Computed values

crystal & symmetry & system & functional & theoretical band gap [eV] \\
\hline
SiP2O7 & Pa-3 & - & r2SCANh & 7.8 \\
Fe3Si4 & C2/m & (010) surface, 3.6 Å film & r²SCAN & 0.0 \\
rhombohedral calcium zirconium borate (CaZr(BO$_{3}$)$_{2}$) & R$\bar{3}$ & - & G0W0 with spin-orbit coupling & 7.5 \\
rhombohedral Cu$_{2}$KAsBr$_{6}$ & R-3 & - & HSE06 & 2.9 \\
cubic KHgTlTe & F$\bar{4}$3m & - & HSE06 & 1.6 \\
monoclinic C$_{16}$H$_{10}$HgN$_{4}$S$_{4}$ & C2 & at 1 GPa & HSE06+D3 & 3.4 \\
monoclinic YScNi & C2/m & - & r²SCAN & 0.0 \\
monoclinic TlTaBr$_{6}$ & C2/c & - & HSE06 & 2.5 \\